[DFT (r2SCAN)] ZnSeO4 (Cmcm): E_hull = 0.0 meV per atom, cohesion energy = 3.59 eV per atom, density = 4.75 g/cm^3
[BEEF-vdW] anatase HfO2 (I41/amd), -2% uniaxial strain along [001]: strain energy = 2.646 meV per atom, uniaxial stress (+ tensile, − compressive) = -2.838 GPa
[DFT (r2SCAN)] MnPt4 (Cmmm): volume = 15.0 Å3/atom
[DFT (r2SCAN)] NbWFe4 (P-3m1): local magnetic moment on Nb = -0.28 Bohr magnetons, local magnetic moment on W = 0.14 Bohr magnetons